| compound | space group | method | remark | result |
|---|---|---|---|---|
| La4BiO4Br | Cmmm | r2SCAN+rVV10 | - | conventional cell volume 443.2 Å³; number of formula units Z 2 |
| Mg2ZnS3 | Cc | r2SCAN+rVV10 | - | cell volume V 512.9 Å³; number of formula units Z 4 |
| BiCuOSe | P4/nmm | r2SCAN+D3 | - | unit cell volume (8 atoms) 135.8 Å³ |
| HfTi3N4 | C2/m | GGA-PBE | - | cell volume 163.0 Å³; number of formula units Z 2 |
| CsKPbF6 | P3m1 | r2SCAN meta-GGA | - | cell volume V 164.0 Å³; number of atoms in the cell 9 |
| paraelectric LiNbO3 | - | GGA-PBEsol | - | cell volume V (hexagonal axes) 317.3 Å³; number of formula units Z 6 |
| BaPb2As2O8 | P1 | SevenNet-l3i5 (machine-learned potential) | - | unit-cell volume 212.5 Å³; number of formula units Z 1 |
| HgBr3 | C2 | WC | doubtful: it relaxed to a cell whose proportions differ from the given one's by over 8% | volume of the unit cell (16 atoms) 549.6 Å³ |
| GeGa4Se7 | P-3m1 | r2SCAN+rVV10 | - | volume of the conventional unit cell (12 atoms) 261.7 Å³ |
| HfTi3O8 | P2/m | GGA-PBE | - | unit cell volume 134.1 Å³; number of atoms in the cell 12; volume per atom 11.17 Å³ |
| TiWMoAl5 | P4/mmm | GGA-PBEsol | - | cell volume V (8 atoms) 121.9 Å³ |
| WNiGa | P-62m | GGA-PBEsol | - | unit cell volume 119.2 Å³; number of formula units Z 3; volume per atom 13.24 Å³ |
| Ti8Pd3Ag | P4/mmm | r2SCAN meta-GGA | - | volume of the unit cell (Z = 1) 195.1 Å³ |
| BaCu2Ga3 | Cmcm | r2SCAN meta-GGA | - | conventional cell volume (Z = 4) 447.6 Å³ |
| A15 Ti3Pd | - | EAM (force field) | - | volume of the unit cell (Z = 2) 140.5 Å³ |
| ordered GaTe0.5Se0.5 | P-3m1 | PBEsol+D3(BJ) | - | volume of the unit cell 418.2 Å³; number of atoms in the cell 16 |
| Ga3Al2As5 | R3m | PET-OMAD-S (machine-learned potential) | - | conventional cell volume (hexagonal axes) 684.3 Å³; number of formula units Z 3 |
| NaInTe2 | P-3m1 | GGA-PBEsol | - | conventional cell volume (4 atoms) 118.6 Å³ |
| In2S2Te | I4/mmm | PBE+D3(BJ) | - | conventional cell volume (Z = 2) 236.2 Å³ |
| LiAuB2C2 | P-3m1 | GGA-PBE | - | unit-cell volume 69.00 Å³; number of formula units Z 1; volume per atom 11.50 Å³ |
| In2GeTe | I-42d | r2SCAN+rVV10 | - | cell volume V 515.4 Å³; number of atoms in the cell 16 |
| Ba2Cu2Cd2S5 | C2/m | PET-OMAD-S+D3(BJ) (machine-learned potential) | - | unit cell volume 464.8 Å³; number of atoms in the cell 22 |
| Cs2PbMnF6 | R-3m | r2SCAN+U | - | volume of the conventional unit cell (hexagonal axes, Z = 6) 1143 Å³ |
| SiAs | R3m | r2SCAN+D3(BJ) | - | volume of the unit cell (hexagonal axes) 271.6 Å³; number of formula units Z 6 |